Calculated properties

[r2SCAN+rVV10] Pnma BaSi2O5(100) on R-3c Al2O3(01-12): work of separation = 0.859 J/m², shortest distance across = 1.88 Å, interface dipole = -3.21 eV